Task: estimate the r2SCAN result for Nb2RhTi5 [Fmm2].
Answer: bare conduction-electron plasma energy E_p 4.50 eV, smallest principal Drude plasma energy ħω_p 4.23 eV, lowest-energy plasmon 10.08 eV, plasmonic figure of merit −ε′/ε″ at 633 nm 0.06, absorptance averaged over the solar spectrum in the opaque limit 35 % and visible light transmittance of a 10 nm film 18 %

Task: estimate the r2SCAN result for CuPd5Y2 [Pbam].
Answer: bare conduction-electron plasma energy E_p 4.25 eV, lowest-energy plasmon 0.86 eV, width Δ(ħω) of the transparency band above the plasmon 0.10 eV, absorptance averaged over the solar spectrum in the opaque limit 48 %, visible light transmittance of a 10 nm film 16 % and width of the energy range where the principal components of Re ε differ in sign 0.00 eV

Task: estimate the r2SCAN result for CaCuGa4Ni2 [R-3m].
Answer: bare conduction-electron plasma energy E_p 5.76 eV, smallest principal Drude plasma energy ħω_p 3.09 eV, lowest-energy plasmon 13.92 eV, plasmonic figure of merit −ε′/ε″ at 633 nm 0.26, absorptance averaged over the solar spectrum in the opaque limit 37 % and visible light transmittance of a 10 nm film 37 %

Q: What does r2SCAN give for CaMg4Sr [F-43m]?
A: The bare conduction-electron plasma energy E_p is 4.78 eV, the lowest-energy plasmon is 9.73 eV, the plasmonic figure of merit −ε′/ε″ at 633 nm is 2.6, the absorptance averaged over the solar spectrum in the opaque limit is 22 %, the visible light transmittance of a 10 nm film is 53 % and the interband ε_2 averaged over 800–2500 nm is 36.

Task: estimate the r2SCAN result for Au2GaInSr [I-4m2].
Answer: bare conduction-electron plasma energy E_p 5.94 eV, smallest principal Drude plasma energy ħω_p 5.01 eV, lowest-energy plasmon 10.51 eV, plasmonic figure of merit −ε′/ε″ at 633 nm 0.87, absorptance averaged over the solar spectrum in the opaque limit 30 % and visible light transmittance of a 10 nm film 32 %

Task: estimate the r2SCAN result for MoN8Ti7 [Fm-3m].
Answer: bare conduction-electron plasma energy E_p 5.16 eV, lowest-energy plasmon 2.90 eV, width Δ(ħω) of the transparency band above the plasmon 0.00 eV, plasmonic figure of merit −ε′/ε″ at 633 nm 2.7, absorptance averaged over the solar spectrum in the opaque limit 23 % and visible light transmittance of a 10 nm film 56 %

Task: estimate the r2SCAN result for BiLaRh2 [R-3m].
Answer: bare conduction-electron plasma energy E_p 4.96 eV, smallest principal Drude plasma energy ħω_p 3.07 eV, lowest-energy plasmon 11.31 eV, absorptance averaged over the solar spectrum in the opaque limit 46 %, visible light transmittance of a 10 nm film 29 % and width of the energy range where the principal components of Re ε differ in sign 0.00 eV

Task: estimate the r2SCAN result for AsC2SZr4 [P-6m2].
Answer: bare conduction-electron plasma energy E_p 3.67 eV, smallest principal Drude plasma energy ħω_p 2.05 eV, lowest-energy plasmon 19.68 eV, absorptance averaged over the solar spectrum in the opaque limit 50 %, visible light transmittance of a 10 nm film 37 % and width of the energy range where the principal components of Re ε differ in sign 0.00 eV

Task: estimate the r2SCAN result for Ba2GaIn2 [C2/m].
Answer: bare conduction-electron plasma energy E_p 2.17 eV, smallest principal Drude plasma energy ħω_p 1.19 eV, lowest-energy plasmon 9.59 eV, absorptance averaged over the solar spectrum in the opaque limit 52 %, visible light transmittance of a 10 nm film 35 % and width of the energy range where the principal components of Re ε differ in sign 0.00 eV

Task: estimate the r2SCAN result for Co3La [R-3m].
Answer: bare conduction-electron plasma energy E_p 3.09 eV, smallest principal Drude plasma energy ħω_p 1.83 eV, lowest-energy plasmon 9.20 eV, absorptance averaged over the solar spectrum in the opaque limit 43 %, visible light transmittance of a 10 nm film 18 % and width of the energy range where the principal components of Re ε differ in sign 0.00 eV

Q: What does r2SCAN give for CCaGa2Ru2 [P4/mmm]?
A: The bare conduction-electron plasma energy E_p is 3.54 eV, the lowest-energy plasmon is 15.14 eV, the plasmonic figure of merit −ε′/ε″ at 633 nm is 0.05, the absorptance averaged over the solar spectrum in the opaque limit is 47 %, the visible light transmittance of a 10 nm film is 30 % and the width of the energy range where the principal components of Re ε differ in sign is 0.00 eV.

Task: estimate the r2SCAN result for Hf2TaZn6 [P6/mmm].
Answer: bare conduction-electron plasma energy E_p 3.79 eV, smallest principal Drude plasma energy ħω_p 3.24 eV, lowest-energy plasmon 16.45 eV, absorptance averaged over the solar spectrum in the opaque limit 48 %, visible light transmittance of a 10 nm film 28 % and width of the energy range where the principal components of Re ε differ in sign 0.00 eV

Q: What does r2SCAN give for In3Pt7 [C2/m]?
A: The bare conduction-electron plasma energy E_p is 3.68 eV, the smallest principal Drude plasma energy ħω_p is 2.88 eV, the lowest-energy plasmon is 20.33 eV, the plasmonic figure of merit −ε′/ε″ at 633 nm is 0.10, the absorptance averaged over the solar spectrum in the opaque limit is 39 % and the visible light transmittance of a 10 nm film is 18 %.

Task: estimate the r2SCAN+rVV10 result for LaGeBi [Cmcm].
Answer: bare conduction-electron plasma energy E_p 4.74 eV, smallest principal Drude plasma energy ħω_p 1.70 eV, lowest-energy plasmon 13.88 eV, absorptance averaged over the solar spectrum in the opaque limit 42 %, visible light transmittance of a 10 nm film 31 % and width of the energy range where the principal components of Re ε differ in sign 0.61 eV

Q: What does r2SCAN give for Al2Au2Cu3 [C2/m]?
A: The bare conduction-electron plasma energy E_p is 6.47 eV, the smallest principal Drude plasma energy ħω_p is 6.04 eV, the lowest-energy plasmon is 13.27 eV, the plasmonic figure of merit −ε′/ε″ at 633 nm is 0.60, the absorptance averaged over the solar spectrum in the opaque limit is 30 % and the visible light transmittance of a 10 nm film is 25 %.

Q: What does r2SCAN give for Li7Pb2 [P-3m1]?
A: The bare conduction-electron plasma energy E_p is 3.76 eV, the smallest principal Drude plasma energy ħω_p is 2.70 eV, the lowest-energy plasmon is 1.17 eV, the width Δ(ħω) of the transparency band above the plasmon is 0.00 eV, the plasmonic figure of merit −ε′/ε″ at 633 nm is 0.47 and the absorptance averaged over the solar spectrum in the opaque limit is 50 %.

Q: What does r2SCAN give for Mg2NRh6 [Fm-3m]?
A: The bare conduction-electron plasma energy E_p is 4.75 eV, the lowest-energy plasmon is 10.10 eV, the plasmonic figure of merit −ε′/ε″ at 633 nm is 1.1, the absorptance averaged over the solar spectrum in the opaque limit is 33 %, the visible light transmittance of a 10 nm film is 30 % and the interband ε_2 averaged over 800–2500 nm is 53.

Task: estimate the r2SCAN result for Ba2Pd5Zn12 [R-3m].
Answer: bare conduction-electron plasma energy E_p 3.69 eV, smallest principal Drude plasma energy ħω_p 3.23 eV, lowest-energy plasmon 10.97 eV, plasmonic figure of merit −ε′/ε″ at 633 nm 0.83, absorptance averaged over the solar spectrum in the opaque limit 32 % and visible light transmittance of a 10 nm film 32 %

Q: What does r2SCAN give for H4Li2Rh [I4/mmm]?
A: The bare conduction-electron plasma energy E_p is 4.83 eV, the smallest principal Drude plasma energy ħω_p is 0.34 eV, the lowest-energy plasmon is 3.68 eV, the interband threshold energy E_ib is 1.44 eV, the width Δ(ħω) of the transparency band above the plasmon is 1.08 eV and the absorptance averaged over the solar spectrum in the opaque limit is 48 %.

Task: estimate the r2SCAN result for Al2Ti [I41/amd].
Answer: bare conduction-electron plasma energy E_p 3.40 eV, smallest principal Drude plasma energy ħω_p 2.70 eV, lowest-energy plasmon 16.69 eV, absorptance averaged over the solar spectrum in the opaque limit 43 %, visible light transmittance of a 10 nm film 23 % and width of the energy range where the principal components of Re ε differ in sign 0.00 eV

Q: What does r2SCAN give for Cr2NiRu [I4/mmm]?
A: The bare conduction-electron plasma energy E_p is 4.50 eV, the smallest principal Drude plasma energy ħω_p is 3.72 eV, the lowest-energy plasmon is 11.24 eV, the absorptance averaged over the solar spectrum in the opaque limit is 33 %, the visible light transmittance of a 10 nm film is 14 % and the width of the energy range where the principal components of Re ε differ in sign is 0.00 eV.

Q: What does r2SCAN give for Ga3RhRu2Zr3 [P-62m]?
A: The bare conduction-electron plasma energy E_p is 3.31 eV, the smallest principal Drude plasma energy ħω_p is 2.83 eV, the lowest-energy plasmon is 16.75 eV, the absorptance averaged over the solar spectrum in the opaque limit is 45 %, the visible light transmittance of a 10 nm film is 19 % and the width of the energy range where the principal components of Re ε differ in sign is 0.00 eV.

Q: What does r2SCAN give for Nd2Zn15Ge2 [R-3m]?
A: The bare conduction-electron plasma energy E_p is 4.13 eV, the lowest-energy plasmon is 13.38 eV, the plasmonic figure of merit −ε′/ε″ at 633 nm is 0.05, the absorptance averaged over the solar spectrum in the opaque limit is 34 %, the visible light transmittance of a 10 nm film is 12 % and the width of the energy range where the principal components of Re ε differ in sign is 0.00 eV.

Q: What does r2SCAN give for Au5GeBi2 [Cm]?
A: The bare conduction-electron plasma energy E_p is 4.36 eV, the smallest principal Drude plasma energy ħω_p is 4.07 eV, the lowest-energy plasmon is 10.94 eV, the plasmonic figure of merit −ε′/ε″ at 633 nm is 0.27, the absorptance averaged over the solar spectrum in the opaque limit is 32 % and the visible light transmittance of a 10 nm film is 15 %.